DFT results

According to r2SCAN, CaDy14ZrSe6S18 (C2) has an atomic volume of 27 Å³/atom.